First-principles data

triclinic BrCl$_2$I (P$\bar{1}$, No. 2) by rev-vdW-DF2 → magnetic moment 0.00 μB per formula unit
hexagonal CuGdIn (P$\bar{6}$2m, No. 189) by GGA-PBEsol → magnetic moment 7.20 μB per formula unit
ReOsB4 (Pmma) by GGA-PBE → magnetic moment 0.00 μB per formula unit
anti-K2NiF4-type As$_2$Ba$_4$O by HSE06 hybrid DFT → magnetic moment 0.00 μB per formula unit